r2SCAN run on La3PdAu2 (Cmmm) finished: avg. Bader vol. (La) = 22.6 Å3, avg. Bader vol. (Pd) = 28.3 Å3, avg. Bader vol. (Au) = 30.4 Å3
r2SCAN+rVV10 run on amorphous Hf₀.₃₇Al₀.₃₃Sc₀.₃O₁.₆₈₅ (remark: a learned potential made the glass; this method failed its lab check; its conductivities tend to be low) finished: vibrational thermal conductivity at 100 K in the Allen–Feldman model = 0.407 W/(m K), vibrational thermal conductivity at 150 K in the Allen–Feldman model = 0.604 W/(m K), vibrational thermal conductivity at 200 K in the Allen–Feldman model = 0.756 W/(m K), vibrational thermal conductivity at 250 K in the Allen–Feldman model = 0.868 W/(m K), vibrational thermal conductivity at 400 K in the Allen–Feldman model = 1.05 W/(m K), vibrational thermal conductivity at 500 K in the Allen–Feldman model = 1.11 W/(m K)
r2SCAN+rVV10 run on ZrGeTeSe₃ (Cmc2₁) finished: shear modulus μ = 20.7 GPa, Young's modulus = 50.2 GPa, Poisson ratio = 0.21, mass density = 5.66 g/cm3, modulus of hydrostatic compression = 24.9 GPa, A_U = 1.7
r2SCAN+rVV10 run on 1T-TiSe₂, dilute-limit Zn incorporation (remark: it replaces Ti; with a chemical potential of -3.91 eV for the replaced atom) finished: enthalpy of solution from the pure element = -0.13 eV